DFT results

We ran r²SCAN+U on MnPtO4 (Cmmm) and found that its Mn–O nearest-neighbor distance is 1.89 Å and its Pt–O nearest-neighbor distance is 1.98 Å.
We ran PBEsol+U on BCu3O5 (P2_1/c, no. 14) and found that its maximum polar LO phonon wavenumber is 1305 1/cm.